DFT results

- cubic Sn$_{3}$Ga (space group Pm$\bar{3}$m), in the unit cell of Cu$_{3}$Ga: AM05 (remark: doubtful) mean Fermi velocity ⟨v$_{F}$⟩ 14.20 10⁵ m/s
- tetragonal LaTi$_{2}$Zn (space group P4/mmm), in the unit cell of LaSc$_{2}$Zn: r²SCAN mean Fermi velocity ⟨v$_{F}$⟩ 1.802 10⁵ m/s, directionally averaged bare plasma frequency 2.642 eV, Drude ħω_p (ab-plane component) 2.554 eV, bare c-axis plasma frequency ω$_{p}$,c 2.809 eV, ⟨ρλ⟩ (orientational average) 17.32 10⁻¹⁶ Ω m², in-plane ρλ product 18.38 10⁻¹⁶ Ω m²
- cubic TaWNbRu (space group F$\bar{4}$3m): DFT-LDA (remark: doubtful) mean Fermi velocity ⟨v$_{F}$⟩ 3.113 10⁵ m/s
- tetragonal In$_{2}$SnPb (space group I$\bar{4}$m2): PBEsol+D3(BJ) (remark: doubtful) mean Fermi velocity ⟨v$_{F}$⟩ 9.663 10⁵ m/s
- L12 TiPt$_{3}$, under uniaxial strain of +0.5% in the [001] direction: DFT-LDA mean Fermi velocity ⟨v$_{F}$⟩ 2.339 10⁵ m/s
- orthorhombic TaPd$_{2}$ (space group Immm), under biaxial strain of +3.6% in the (001) plane: GGA-PBEsol mean Fermi velocity ⟨v$_{F}$⟩ 4.871 10⁵ m/s, E$_{strain}$ 46.31 meV per atom, direction-averaged in-plane stress σ$_{ip}$ (positive for tension) 12.86 GPa